Simulation summary

According to PET-OMat-S (machine-learned potential), ZrNbSn$_{2}$Sb$_{2}$ (P4mm, tetragonal) has a unit cell volume of 139.3 Å³, a number of atoms in the cell of 6 and a volume per atom of 23.22 Å³.
At the rVV10 level, GeTe$_{2}$ (germanium ditelluride) (P2$_{1}$/c, monoclinic) shows a unit cell volume of 397.8 Å³ and a number of formula units Z of 4.
According to PET-OMAD-S (machine-learned potential), SnSi$_{2}$C$_{3}$ (Imm2, orthorhombic) has a unit cell volume of 171.2 Å³ and a number of atoms in the cell of 12.
According to DFT (r2SCAN), GdCuAs2 (I4/mmm) has a unit cell volume (16 atoms) of 304.8 Å³.
According to r2SCAN+D3(BJ), Sr$_{3}$SiO (Imma, orthorhombic) has a unit cell volume (20 atoms) of 503.4 Å³.
At the hybrid DFT (HSE06) level, SrCaCu4O4 (I-4m2) shows a unit cell volume of 283.9 Å³ and a number of atoms in the cell of 20.
At the hybrid DFT (HSE06) level, Li3BiO4 (I-43m) shows a unit cell volume of 649.9 Å³ and a number of formula units Z of 8.
At the DFT-PBEsol level, BaMgPd$_{2}$Zn (I$\bar{4}$m2, tetragonal) shows a unit cell volume of 213.2 Å³ and a number of formula units Z of 2.